Computed values

When Sn4S5 (space group I4/m) is calculated with HSE, the calculated E_g^SOC is 0.00 eV.